DFT results

crystal & space group & theory & result \\
\hline
trigonal americium silver zinc phosphide AmAgZnP2 & #156 & DFT-r2SCAN & unscreened plasma energy of free electrons 3.01 eV; least unscreened plasma energy over polarisations 2.68 eV; lowest plasmon 15.09 eV; sunlight absorbed by an opaque piece 63 %; daylight through a 10 nm film 44 %; width of hyperbolic range 0.00 eV \\
Pd5AgAl6 & P2/m & DFT-r2SCAN & unscreened plasma energy of free electrons 7.53 eV; least unscreened plasma energy over polarisations 7.31 eV; lowest plasmon 2.17 eV; width of clear window above plasmon 0.00 eV; plasmonic quality −ε1/ε2 at 633 nm 3.5; sunlight absorbed by an opaque piece 27 % \\